Simulation summary

Q: What does DFT-HSE06 give for Bi4Mn3ScO12 (space group No. 5) (remark: the magnetic order is undecided)?
A: The largest local moment is 3.32 μB, the magnetisation μ0M is 0.55 T and the energy advantage of parallel spin alignment over the best alternative arrangement is 0.0 meV per magnetic atom.

Task: estimate the DFT-r2SCAN result for LaYCo8B2 (space group No. 191).
Answer: energy above the hull (EAH) 83 meV per atom, cohesive energy 5.01 eV per atom and volumetric mass density 7.93 g/cm3